- hexagonal stannous bromide (P6₃/m): r²SCAN+rVV10 electron effective mass mn* (density of states) 1.3 mₑ, electron effective density of states (Nc) at room temperature 3.6e+19 per cm³, energy difference between the first and second conduction bands 0.03 eV, mh 2.5 mₑ, valence-band density-of-states effective mass 5.3 mₑ, Nv at room temperature 3.1e+20 per cm³